r²SCAN+D3(BJ) predicts that ThOHF (R-3m) has a softest optical mode frequency at q = 0 (negative if unstable) of 69.02 cm-1.
r²SCAN+rVV10 gives SrBi3 (Immm) a formation energy of -0.5 eV per atom.
hybrid DFT (HSE06) predicts that GdO(IO3) (Pca2_1) has a calculated E_gap of 3.9 eV.
HSE12 predicts that W2GaC (P63/mmc) (at 4.5 GPa) has a softest optical mode frequency at q = 0 (negative if unstable) of 62.34 cm-1.
DFT (r2SCAN) gives La3NiPd (P21/m) a 5d-projected electron count per La site in the occupied bands of 2.2, a DOS-weighted average of E − E_F over occupied La 5d states of -1.59 eV, a 4f-projected electron count per La site in the occupied bands of 0.1, a DOS-weighted average of E − E_F over occupied La 4f states of -1.62 eV, a 3d-projected electron count per Ni site in the occupied bands of 8.9 and a DOS-weighted average of E − E_F over occupied Ni 3d states of -1.92 eV.
r²SCAN+SOC predicts that Mn2Fe2NiIrGa2 (P-4m2) has a magnetocrystalline anisotropy constant of 3.07 MJ/m³ and a magnetocrystalline energy of 0.39 meV per magnetic atom.
DFT (r2SCAN) predicts that Hf4CN (Imma) has a K_0 of 163 GPa.
DFT (r2SCAN) gives Yb2CdGe2 (P4/mbm) an interband imaginary permittivity ε″ at 3 eV of 17 and an interband imaginary permittivity ε″ at 5 eV of 7.6.
r²SCAN+rVV10 predicts that the Fm-3m Pt(111)/C2/m HgCdO2(11-1) interface (remark: this method failed a lab check: work of separation) has an interface separation energy of 1.57 J/m2.
hybrid DFT (HSE06) gives a Cr dopant on an In site in AgIn2PSe2 (I-4m2) a trap level E_t − E_v (0/1−) of 0.67 eV and a trap depth E_c − E_t (0/1−) of 0.19 eV.
DFT (r2SCAN) predicts that antiperovskite Ca3PbO (100) has a γ_surf of 1.1 J/m2.
DFT (r2SCAN) predicts that SrCu5P2 (Immm) has a Drude plasma energy ħΩ_p of 4.55 eV, a v_F,rms of 6.39 ×10⁵ m/s, a product of resistivity and mean free path of 15.6 ×10⁻¹⁶ Ω m², an ω_p,min of 4.30 eV, a maximum Drude plasma frequency of 4.95 eV and a ρλ product along the best axis of 13.7 ×10⁻¹⁶ Ω m².
r²SCAN+U+rVV10 gives NiRe2O8 (C2/m) a nickel phonon band centre of 223 cm-1, a rhenium phonon band centre of 205 cm-1 and an oxygen phonon band centre of 475 cm-1.
DFT (r2SCAN) gives Ir at infinite dilution in Cu2MnAl Heusler alloy (remark: it replaces Cu; with a chemical potential of -0.13 eV for the replaced atom) a solution energy referenced to the solute's elemental chemical potential of -1.18 eV.
r²SCAN+rVV10 predicts that Ba2SeCl2 (P-3m1) has an energy spacing of the two uppermost valence bands of 0.00 eV.
r²SCAN+SOC predicts that Cu2ZnSiTeS3 (Cm) (remark: The undoped crystal's own electrons and holes change the coefficient by 10 μV/K or more up to 10¹⁸ per cm³ at 900 K, and the second set's often at heavier doping and lower temperature too. Those values hang on the gap, and on giving electrons and holes the same relaxation time. r2SCAN usually makes a gap too narrow. HSE06 gives these bands a gap of 1.84 eV) has an intrinsic Seebeck coefficient along the direction of highest electrical conductivity at 600 K of -293 uV/K, an intrinsic Seebeck coefficient along the direction of highest electrical conductivity at 900 K of -238 uV/K, an intrinsic Seebeck coefficient along the second most conductive axis at 600 K of -737 uV/K, an intrinsic Seebeck coefficient along the second most conductive axis at 900 K of -506 uV/K, an undoped Seebeck coefficient along the third-best conducting direction at 600 K of -896 uV/K and an undoped Seebeck coefficient along the third-best conducting direction at 900 K of -602 uV/K.